C6H4N2O in P21/c / r2SCAN+rVV10 / N 2p orbital occupancy per atom: 2.9 / nitrogen 2p band centre (filled states only, valence band top at zero): -4.65 eV
LaPdCu4 in P-6m2 / r2SCAN meta-GGA / average volume per atom: 16.1 Å³ per atom
Rb₃ScNp₂S₆ in C2/m / HSE06 hybrid DFT / computed VBM–CBM gap: 1.36 eV
Na2LaBiTe4 in P2/m / r2SCAN+rVV10 / electron effective mass along the b axis: 0.15 mₑ / electron effective mass in a direction tilted 4 degrees from the a axis: 0.29 mₑ / effective mass of electrons at an angle of 4° to the normal of the ab plane: 0.83 mₑ